{"compound": "Si–Te–S glass (46 at.% Si, 31 at.% Te and 23 at.% S)", "method": "r2SCAN+rVV10", "remark": "a learned potential made the glass; this method failed its lab check; its conductivities tend to be low", "thermal conductivity at 600 K from Allen-Feldman theory [W/m-K]": 0.181}
{"compound": "PbTeOx glass (Pb:Te = 10:90)", "method": "r2SCAN+rVV10", "remark": "a learned potential made the glass; this method failed its lab check; its conductivities tend to be low", "thermal conductivity at 100 K from Allen-Feldman theory [W/m-K]": 0.280, "thermal conductivity at 150 K from Allen-Feldman theory [W/m-K]": 0.360, "thermal conductivity at 200 K from Allen-Feldman theory [W/m-K]": 0.416, "thermal conductivity at 250 K from Allen-Feldman theory [W/m-K]": 0.456, "thermal conductivity at 400 K from Allen-Feldman theory [W/m-K]": 0.522, "thermal conductivity at 500 K from Allen-Feldman theory [W/m-K]": 0.543}
{"compound": "Zn₀.₆₉In₀.₂Ga₀.₀₆Si₀.₀₅Ox glass", "method": "r2SCAN+rVV10", "remark": "a learned potential made the glass; this method failed its lab check; its conductivities tend to be low", "thermal conductivity at 100 K from Allen-Feldman theory [W/m-K]": 0.453, "thermal conductivity at 150 K from Allen-Feldman theory [W/m-K]": 0.572, "thermal conductivity at 200 K from Allen-Feldman theory [W/m-K]": 0.650, "thermal conductivity at 250 K from Allen-Feldman theory [W/m-K]": 0.702, "thermal conductivity at 400 K from Allen-Feldman theory [W/m-K]": 0.780, "thermal conductivity at 500 K from Allen-Feldman theory [W/m-K]": 0.803}
{"compound": "As–Te–Se glass (5 at.% As, 32 at.% Te and 63 at.% Se)", "method": "r2SCAN+rVV10", "remark": "a learned potential made the glass; this method failed its lab check; its conductivities tend to be low", "thermal conductivity at 600 K from Allen-Feldman theory [W/m-K]": 0.142}
{"compound": "Sn₀.₇₅W₀.₁₃In₀.₁₂Ox glass", "method": "r2SCAN+rVV10", "remark": "a learned potential made the glass; this method failed its lab check; its conductivities tend to be low", "thermal conductivity at 600 K from Allen-Feldman theory [W/m-K]": 0.849}
{"compound": "Si₀.₄₄₃C₀.₁₃₉N₀.₄₁₈:H glass (21 at.% H, 2.658 g/cc)", "method": "r2SCAN+rVV10", "remark": "a learned potential made the glass; this method failed its lab check; its conductivities tend to be low", "thermal conductivity at 100 K from Allen-Feldman theory [W/m-K]": 0.444, "thermal conductivity at 150 K from Allen-Feldman theory [W/m-K]": 0.702, "thermal conductivity at 200 K from Allen-Feldman theory [W/m-K]": 0.898, "thermal conductivity at 250 K from Allen-Feldman theory [W/m-K]": 1.04, "thermal conductivity at 400 K from Allen-Feldman theory [W/m-K]": 1.30, "thermal conductivity at 500 K from Allen-Feldman theory [W/m-K]": 1.39}
{"compound": "Al₀.₅₁Si₀.₄₉Ox glass", "method": "r2SCAN+rVV10", "remark": "a learned potential made the glass; this method failed its lab check; its conductivities tend to be low", "thermal conductivity at 600 K from Allen-Feldman theory [W/m-K]": 1.27}
{"compound": "In₀.₇₄Si₀.₂₆Ox glass", "method": "r2SCAN+rVV10", "remark": "a learned potential made the glass; this method failed its lab check; its conductivities tend to be low", "thermal conductivity at 100 K from Allen-Feldman theory [W/m-K]": 0.396, "thermal conductivity at 150 K from Allen-Feldman theory [W/m-K]": 0.512, "thermal conductivity at 200 K from Allen-Feldman theory [W/m-K]": 0.589, "thermal conductivity at 250 K from Allen-Feldman theory [W/m-K]": 0.642, "thermal conductivity at 400 K from Allen-Feldman theory [W/m-K]": 0.725, "thermal conductivity at 500 K from Allen-Feldman theory [W/m-K]": 0.751}
{"compound": "Ge–Sb–Se glass (5 at.% Ge, 27 at.% Sb and 68 at.% Se)", "method": "r2SCAN+rVV10", "remark": "a learned potential made the glass; this method failed its lab check; its conductivities tend to be low", "thermal conductivity at 600 K from Allen-Feldman theory [W/m-K]": 0.156}
{"compound": "Hf₀.₆₁Ta₀.₁₇Zr₀.₁₇Pb₀.₀₅Ox glass", "method": "r2SCAN+rVV10", "remark": "a learned potential made the glass; this method failed its lab check; its conductivities tend to be low", "thermal conductivity at 600 K from Allen-Feldman theory [W/m-K]": 0.916}
{"compound": "Ge–Te–S glass (16 at.% Ge, 34 at.% Te and 50 at.% S)", "method": "r2SCAN+rVV10", "remark": "a learned potential made the glass; this method failed its lab check; its conductivities tend to be low", "thermal conductivity at 100 K from Allen-Feldman theory [W/m-K]": 0.133, "thermal conductivity at 150 K from Allen-Feldman theory [W/m-K]": 0.143, "thermal conductivity at 200 K from Allen-Feldman theory [W/m-K]": 0.148, "thermal conductivity at 250 K from Allen-Feldman theory [W/m-K]": 0.150, "thermal conductivity at 400 K from Allen-Feldman theory [W/m-K]": 0.154, "thermal conductivity at 500 K from Allen-Feldman theory [W/m-K]": 0.155}
{"compound": "In-Zn-O glass (cation ratio In:Zn = 76:24)", "method": "r2SCAN+rVV10", "remark": "a learned potential made the glass; this method failed its lab check; its conductivities tend to be low", "thermal conductivity at 600 K from Allen-Feldman theory [W/m-K]": 0.894}
{"compound": "Si-Ba-B-La-O-N glass (cation ratio Si:Ba:B:La = 84:6:5:5, N/(N+O) = 0.22)", "method": "r2SCAN+rVV10", "remark": "a learned potential made the glass; this method failed its lab check; its conductivities tend to be low", "thermal conductivity at 600 K from Allen-Feldman theory [W/m-K]": 0.978}
{"compound": "Ti₀.₇₄Nb₀.₂Ta₀.₀₆Ox glass", "method": "r2SCAN+rVV10", "remark": "a learned potential made the glass; this method failed its lab check; its conductivities tend to be low", "thermal conductivity at 100 K from Allen-Feldman theory [W/m-K]": 0.485, "thermal conductivity at 150 K from Allen-Feldman theory [W/m-K]": 0.714, "thermal conductivity at 200 K from Allen-Feldman theory [W/m-K]": 0.881, "thermal conductivity at 250 K from Allen-Feldman theory [W/m-K]": 1.00, "thermal conductivity at 400 K from Allen-Feldman theory [W/m-K]": 1.20, "thermal conductivity at 500 K from Allen-Feldman theory [W/m-K]": 1.26}
{"compound": "Si–Se glass (46 at.% Si and 54 at.% Se)", "method": "r2SCAN+rVV10", "remark": "a learned potential made the glass; this method failed its lab check; its conductivities tend to be low", "thermal conductivity at 600 K from Allen-Feldman theory [W/m-K]": 0.201}
{"compound": "amorphous Hf76Mg19La5 oxide", "method": "r2SCAN+rVV10", "remark": "a learned potential made the glass; this method failed its lab check; its conductivities tend to be low", "thermal conductivity at 600 K from Allen-Feldman theory [W/m-K]": 0.981}
{"compound": "Ta₀.₅₈Zr₀.₄₂Ox glass", "method": "r2SCAN+rVV10", "remark": "a learned potential made the glass; this method failed its lab check; its conductivities tend to be low", "thermal conductivity at 600 K from Allen-Feldman theory [W/m-K]": 0.970}
{"compound": "Sn₀.₂₉Al₀.₂₅In₀.₂₄Ga₀.₂₂Ox glass", "method": "r2SCAN+rVV10", "remark": "a learned potential made the glass; this method failed its lab check; its conductivities tend to be low", "thermal conductivity at 600 K from Allen-Feldman theory [W/m-K]": 0.979}
{"compound": "Ge–As–Te–S glass (7 at.% Ge, 7 at.% As, 63 at.% Te and 23 at.% S)", "method": "r2SCAN+rVV10", "remark": "a learned potential made the glass; the alloy has partly unmixed; this method failed its lab check; its conductivities tend to be low", "thermal conductivity at 600 K from Allen-Feldman theory [W/m-K]": 0.141}
{"compound": "Zr-Hf-Si-O-N glass (cation ratio Zr:Hf:Si = 53:32:15, N/(N+O) = 0.38)", "method": "r2SCAN+rVV10", "remark": "a learned potential made the glass; this method failed its lab check; its conductivities tend to be low", "thermal conductivity at 600 K from Allen-Feldman theory [W/m-K]": 1.01}
{"compound": "amorphous Zr87Sc13 oxynitride with 49% N", "method": "r2SCAN+rVV10", "remark": "a learned potential made the glass; this method failed its lab check; its conductivities tend to be low", "thermal conductivity at 100 K from Allen-Feldman theory [W/m-K]": 0.493, "thermal conductivity at 150 K from Allen-Feldman theory [W/m-K]": 0.690, "thermal conductivity at 200 K from Allen-Feldman theory [W/m-K]": 0.828, "thermal conductivity at 250 K from Allen-Feldman theory [W/m-K]": 0.923, "thermal conductivity at 400 K from Allen-Feldman theory [W/m-K]": 1.07, "thermal conductivity at 500 K from Allen-Feldman theory [W/m-K]": 1.12}
{"compound": "In–Te glass (19 at.% In and 81 at.% Te)", "method": "r2SCAN+rVV10", "remark": "a learned potential made the glass; this method failed its lab check; its conductivities tend to be low", "thermal conductivity at 100 K from Allen-Feldman theory [W/m-K]": 0.127, "thermal conductivity at 150 K from Allen-Feldman theory [W/m-K]": 0.132, "thermal conductivity at 200 K from Allen-Feldman theory [W/m-K]": 0.133, "thermal conductivity at 250 K from Allen-Feldman theory [W/m-K]": 0.134, "thermal conductivity at 400 K from Allen-Feldman theory [W/m-K]": 0.135, "thermal conductivity at 500 K from Allen-Feldman theory [W/m-K]": 0.135}
{"compound": "amorphous La71Zr29 oxide", "method": "r2SCAN+rVV10", "remark": "a learned potential made the glass; this method failed its lab check; its conductivities tend to be low", "thermal conductivity at 100 K from Allen-Feldman theory [W/m-K]": 0.426, "thermal conductivity at 150 K from Allen-Feldman theory [W/m-K]": 0.564, "thermal conductivity at 200 K from Allen-Feldman theory [W/m-K]": 0.656, "thermal conductivity at 250 K from Allen-Feldman theory [W/m-K]": 0.717, "thermal conductivity at 400 K from Allen-Feldman theory [W/m-K]": 0.805, "thermal conductivity at 500 K from Allen-Feldman theory [W/m-K]": 0.830}
{"compound": "Sb–Se–S glass (15 at.% Sb, 54 at.% Se and 31 at.% S)", "method": "r2SCAN+rVV10", "remark": "a learned potential made the glass; this method failed its lab check; its conductivities tend to be low", "thermal conductivity at 100 K from Allen-Feldman theory [W/m-K]": 0.129, "thermal conductivity at 150 K from Allen-Feldman theory [W/m-K]": 0.135, "thermal conductivity at 200 K from Allen-Feldman theory [W/m-K]": 0.137, "thermal conductivity at 250 K from Allen-Feldman theory [W/m-K]": 0.138, "thermal conductivity at 400 K from Allen-Feldman theory [W/m-K]": 0.140, "thermal conductivity at 500 K from Allen-Feldman theory [W/m-K]": 0.140}
{"compound": "Hf₀.₃Zr₀.₂₅Ti₀.₂₃Al₀.₂₂Ox glass", "method": "r2SCAN+rVV10", "remark": "a learned potential made the glass; this method failed its lab check; its conductivities tend to be low", "thermal conductivity at 100 K from Allen-Feldman theory [W/m-K]": 0.418, "thermal conductivity at 150 K from Allen-Feldman theory [W/m-K]": 0.612, "thermal conductivity at 200 K from Allen-Feldman theory [W/m-K]": 0.762, "thermal conductivity at 250 K from Allen-Feldman theory [W/m-K]": 0.873, "thermal conductivity at 400 K from Allen-Feldman theory [W/m-K]": 1.06, "thermal conductivity at 500 K from Allen-Feldman theory [W/m-K]": 1.12}
{"compound": "Si₀.₅₇B₀.₂₄Al₀.₁₉Ox glass", "method": "r2SCAN+rVV10", "remark": "a learned potential made the glass; the cells have voids; this method failed its lab check; its conductivities tend to be low", "thermal conductivity at 600 K from Allen-Feldman theory [W/m-K]": 1.03}
{"compound": "Sb–Te–Se–S glass (24 at.% Sb, 28 at.% Te, 28 at.% Se and 20 at.% S)", "method": "r2SCAN+rVV10", "remark": "a learned potential made the glass; this method failed its lab check; its conductivities tend to be low", "thermal conductivity at 100 K from Allen-Feldman theory [W/m-K]": 0.136, "thermal conductivity at 150 K from Allen-Feldman theory [W/m-K]": 0.143, "thermal conductivity at 200 K from Allen-Feldman theory [W/m-K]": 0.145, "thermal conductivity at 250 K from Allen-Feldman theory [W/m-K]": 0.147, "thermal conductivity at 400 K from Allen-Feldman theory [W/m-K]": 0.148, "thermal conductivity at 500 K from Allen-Feldman theory [W/m-K]": 0.149}
{"compound": "amorphous Al61Mg23Ca16 oxynitride with 47% N", "method": "r2SCAN+rVV10", "remark": "a learned potential made the glass; this method failed its lab check; its conductivities tend to be low", "thermal conductivity at 600 K from Allen-Feldman theory [W/m-K]": 1.55}
{"compound": "Ge–Si–Te glass (22 at.% Ge, 25 at.% Si and 53 at.% Te)", "method": "r2SCAN+rVV10", "remark": "a learned potential made the glass; this method failed its lab check; its conductivities tend to be low", "thermal conductivity at 600 K from Allen-Feldman theory [W/m-K]": 0.139}
{"compound": "amorphous In65Sn35 oxide", "method": "r2SCAN+rVV10", "remark": "a learned potential made the glass; this method failed its lab check; its conductivities tend to be low", "thermal conductivity at 600 K from Allen-Feldman theory [W/m-K]": 0.881}
{"compound": "amorphous C53H47 at 1.715 g/cm³", "method": "r2SCAN+rVV10", "remark": "a learned potential made the glass; this method failed its lab check; its conductivities tend to be low", "thermal conductivity at 600 K from Allen-Feldman theory [W/m-K]": 1.14}
{"compound": "Si-Mg-O-N glass (cation ratio Si:Mg = 87:13, N/(N+O) = 0.66)", "method": "r2SCAN+rVV10", "remark": "a learned potential made the glass; this method failed its lab check; its conductivities tend to be low", "thermal conductivity at 600 K from Allen-Feldman theory [W/m-K]": 1.56}